We ran r2SCAN meta-GGA on NaTl3S4 in I422 and found that its magnetic moment is 0.00 μB per formula unit. When LiBaAs (lithium barium arsenide) in P6_3/mmc is calculated with HSE06 hybrid DFT, the total magnetization is 0.00 μB per formula unit. When CrMo2O8 in P-3m1 is calculated with SCAN (remark: another spin order may be lower), the total magnetic moment per formula unit is 2.00 μB. We ran r2SCAN meta-GGA on ZnMg7Na6K2H24 in R-3 and found that its total spin moment is 0.00 μB/formula unit.